Within r²SCAN, Y3Fe2Mg [P4/mmm] (remark: doubtful: it relaxed to a cell whose proportions differ from the given one's by over 8%; without LO-TO splitting) is found to have a top zone-centre optical mode of 216 1/cm. Within SG4, Pb2MgSnSe4 [P2/m] (+2.25% uniaxial strain along [010]) (remark: without LO-TO splitting) is found to have a top zone-centre optical mode of 181 1/cm. AlBAsSb [R3m] was studied in PBEsol (remark: without LO-TO splitting), where its top zone-centre optical mode equals 538 1/cm. Al2Mo3O12 [Pbcn] was studied in r²SCAN (remark: without LO-TO splitting), where its top zone-centre optical mode equals 1042 1/cm.